DFT results

Sr3Ga2O6 (space group No. 60) by DFT (r2SCAN) => bulk modulus B 75 GPa
TaWB (space group No. 63) by DFT-PBEsol => ΔE_f -0.58 eV/atom
Ti2Mn2Ir2AlSi (space group No. 115) by DFT (r2SCAN) => plasma energy 0.56 eV, root mean square (RMS) electron velocity on the Fermi surface 1.68 ×10⁵ m/s, product of resistivity and mean free path 316 ×10⁻¹⁶ Ω m², smallest intraband plasma frequency 0.50 eV, maximum Drude plasma frequency 0.58 eV, resistivity–mean free path product along the best axis 277 ×10⁻¹⁶ Ω m²
Mn2Rh3Zn (space group No. 65) by DFT (r2SCAN) => orbital-resolved DOS at E_F for Mn 3d (eV⁻¹ per Mn atom) 0.38, orbital-resolved DOS at E_F for Rh 4d (eV⁻¹ per Rh atom) 0.79, orbital-resolved DOS at E_F for Zn 3d (eV⁻¹ per Zn atom) 0.018